DFT results

rhombohedral Ca2Rh3P [R-3m] | PBEsol+DMFT | γ 8.142 mJ/(mol K²)
tetragonal AgInGeTe4 [I-4] | r2SCAN+rVV10 | phonon entropy at 50 K 65.1 J/(mol K) | phonon entropy at 100 K 144.2 J/(mol K) | phonon entropy at 200 K 249.9 J/(mol K) | phonon entropy at 298 K 316.4 J/(mol K) | phonon entropy at 600 K 436.1 J/(mol K) | phonon entropy at 1000 K 525.0 J/(mol K)
orthorhombic CrZn5 [Cmmm] | r2SCAN, quasi-harmonic to first order, at constant pressure, with the electrons' part, if any | r2SCAN-calculated heat capacity Cp at 300 K 150.6 J/(mol K)
tetragonal RuCoAl2 [P4/mmm], on the lattice of FeCoAl2 | PBEsol+DMFT | γ 3.924 mJ/(mol K²)
cubic MgHfPdIn [F-43m] | r²SCAN | energy above the convex hull 102 meV atom⁻¹ | E_coh per atom 4.04 eV atom⁻¹ | N(EF) 0.38 per eV per atom | bare Sommerfeld coefficient 3.56 mJ/(mol K²) | density 9.26 g/cc | formation energy per atom including spin-orbit coupling -0.395 eV atom⁻¹
rhombohedral RbCd(NO2)3 [R3] | r²SCAN | phonon entropy at 50 K 38 J/(mol K) | phonon entropy at 100 K 110 J/(mol K) | phonon entropy at 200 K 218 J/(mol K) | phonon entropy at 298 K 292 J/(mol K) | phonon entropy at 600 K 443 J/(mol K) | phonon entropy at 1000 K 570 J/(mol K)
monoclinic PrCoC2 [Cc] | r²SCAN | energy above the convex hull 0.0 meV atom⁻¹ | N(EF) 0.16 per eV per atom | bare Sommerfeld coefficient 1.48 mJ/(mol K²) | density 7.06 g/cc | net magnetisation without the 4f contribution 0.00 μB per formula unit
Mg2InN [P63/mmc] | r2SCAN, harmonic | r2SCAN first phonon gap ω_top/ω_bottom (no gap = 1) 1.03 | E_ZPE (r2SCAN) 52.1 meV atom⁻¹ | harmonic vibrational entropy at 298 K from r2SCAN 106.8 J/(mol K)
tetragonal Pd12Au3Sb [P4/mmm] | r²SCAN | energy above the convex hull 17 meV atom⁻¹ | E_coh per atom 4.02 eV atom⁻¹ | N(EF) 0.98 per eV per atom | bare Sommerfeld coefficient 37.0 mJ/(mol K²) | density 13.16 g/cc | formation energy per atom including spin-orbit coupling -0.152 eV atom⁻¹
monoclinic Y6As5P [C2/m] | r²SCAN | energy above the convex hull 2 meV atom⁻¹ | E_coh per atom 5.36 eV atom⁻¹ | N(EF) 0.08 per eV per atom | bare Sommerfeld coefficient 2.2 mJ/(mol K²) | density 5.32 g/cc
tetragonal Y5Mn2Bi [I4/mcm] | r²SCAN | energy above the convex hull 67 meV atom⁻¹ | E_coh per atom 3.95 eV atom⁻¹ | N(EF) 0.80 per eV per atom | bare Sommerfeld coefficient 15.20 mJ/(mol K²) | density 5.84 g/cc | formation energy per atom including spin-orbit coupling -0.273 eV atom⁻¹
monoclinic Ag8Al2Sn [C2/m] | r²SCAN | energy above the convex hull 51 meV atom⁻¹ | E_coh per atom 3.04 eV atom⁻¹ | N(EF) 0.26 per eV per atom | bare Sommerfeld coefficient 6.7 mJ/(mol K²) | density 8.99 g/cc | formation energy per atom including spin-orbit coupling -0.006 eV atom⁻¹
monoclinic Ba4Au5Ge3 [Cm] | r²SCAN | energy above the convex hull 35 meV atom⁻¹ | E_coh per atom 3.81 eV atom⁻¹ | N(EF) 0.30 per eV per atom | bare Sommerfeld coefficient 8.5 mJ/(mol K²) | density 8.84 g/cc | formation energy per atom including spin-orbit coupling -0.739 eV atom⁻¹
ZrSiSb [P4/nmm] | r²SCAN | energy above the convex hull 21 meV atom⁻¹ | E_coh per atom 4.93 eV atom⁻¹ | N(EF) 0.33 per eV per atom | bare Sommerfeld coefficient 2.34 mJ/(mol K²) | density 6.55 g/cc | formation energy per atom including spin-orbit coupling -0.633 eV atom⁻¹
hexagonal Co3Si [P6_3/mmc], +2.4% uniaxial strain along [0001] | PBEsol+DMFT | γ 20.256 mJ/(mol K²)
Nb2VTe2Se4 [P3m1] | r2SCAN+rVV10 | energy above the convex hull 97 meV atom⁻¹ | E_coh per atom 4.60 eV atom⁻¹ | N(EF) 0.28 per eV per atom | bare Sommerfeld coefficient 5.94 mJ/(mol K²) | density 6.12 g/cc | formation energy per atom including spin-orbit coupling -0.790 eV atom⁻¹
rhombohedral Mg3IrO6 [R-3] | r2SCAN, quasi-harmonic to first order, at constant pressure, with the electrons' part, if any | r2SCAN-calculated heat capacity Cp at 300 K 190 J/(mol K)
RuIr [P4/mmm] | LDA | min. optical phonon freq. at Γ (imag. as negative) 159.4 cm-1 | linear CTE α_avg (300 K) 6.151 ×10⁻⁶ K⁻¹ | α⊥c(300 K) 5.802 ×10⁻⁶ K⁻¹ | linear thermal expansion coefficient parallel to the c axis at 300 K 6.848 ×10⁻⁶ K⁻¹ | Grüneisen γ(300 K) 2.428 | Cp (300 K) 49.00 J/(mol K)
Y6Rh2Sn [Immm] | r²SCAN | energy above the convex hull 31 meV atom⁻¹ | E_coh per atom 4.99 eV atom⁻¹ | N(EF) 0.66 per eV per atom | bare Sommerfeld coefficient 13.95 mJ/(mol K²) | density 6.01 g/cc | formation energy per atom including spin-orbit coupling -0.674 eV atom⁻¹
tetragonal LaCoPdSb2 [P4/nmm] | PBEsol+DMFT | γ 6.635 mJ/(mol K²)
a-As30S26Ge24Se20 | r2SCAN+rVV10 (remark: a learned potential made the glass) | phonon entropy at 300 K 4.31 k_B per atom | zero-point vibrational energy (ZPVE) 33.4 meV atom⁻¹
rhombohedral SrAl2Sb2O7 [R32] | r²SCAN | heat capacity at constant volume (50 K) 52 J/(mol K) | heat capacity at constant volume (100 K) 106 J/(mol K) | heat capacity at constant volume (200 K) 176 J/(mol K) | heat capacity at constant volume (298 K) 220 J/(mol K) | heat capacity at constant volume (600 K) 272 J/(mol K) | heat capacity at constant volume (1000 K) 289 J/(mol K)
Ca2Rh6B [Fm-3m] | r²SCAN | energy above the convex hull 87 meV atom⁻¹ | E_coh per atom 5.14 eV atom⁻¹ | N(EF) 0.64 per eV per atom | bare Sommerfeld coefficient 13.59 mJ/(mol K²) | density 8.73 g/cc
hexagonal Mn2CoN [P-6m2] | PBEsol+DMFT | γ 27.980 mJ/(mol K²)
orthorhombic PdSn [Pnma], -1.6% uniaxial strain along [010] | PBEsol+DMFT | γ 1.060 mJ/(mol K²)
spinel MgRh2O4 [Fd-3m] | r2SCAN, quasi-harmonic to first order, at constant pressure, with the electrons' part, if any | r2SCAN-calculated heat capacity Cp at 300 K 128.8 J/(mol K)
monoclinic Sr2CuF8 [C2/m] | r²SCAN | energy above the convex hull 70 meV atom⁻¹ | E_coh per atom 4.17 eV atom⁻¹ | N(EF) 0.10 per eV per atom | bare Sommerfeld coefficient 2.6 mJ/(mol K²) | density 4.65 g/cc
LiSiON [Pca21] | r²SCAN | phonon entropy at 50 K 0.8 J/(mol K) | phonon entropy at 100 K 5.6 J/(mol K) | phonon entropy at 200 K 24.8 J/(mol K) | phonon entropy at 298 K 45.2 J/(mol K) | phonon entropy at 600 K 97.2 J/(mol K) | phonon entropy at 1000 K 143.6 J/(mol K)
hexagonal Ba2NiAuAs2 [P-6m2] | PBEsol+DMFT | γ 12.414 mJ/(mol K²)
SrO [P63/mmc] | r²SCAN | entropy S at T = 298.15 K 53.50 J/(mol K) [observed: SrO (cubic, Fm-3m): standard entropy = 55.5 J/(mol K) (298 K)]
orthorhombic SrCaPd2In4 [Amm2] | r²SCAN | energy above the convex hull 4 meV atom⁻¹ | E_coh per atom 3.41 eV atom⁻¹ | N(EF) 0.36 per eV per atom | bare Sommerfeld coefficient 6.80 mJ/(mol K²) | density 7.02 g/cc
orthorhombic K5AuO2I2 [Pbam] | r2SCAN+rVV10 | phonon entropy at 50 K 65 J/(mol K) | phonon entropy at 100 K 166 J/(mol K) | phonon entropy at 200 K 306 J/(mol K) | phonon entropy at 298 K 397 J/(mol K) | phonon entropy at 600 K 566 J/(mol K) | phonon entropy at 1000 K 692 J/(mol K)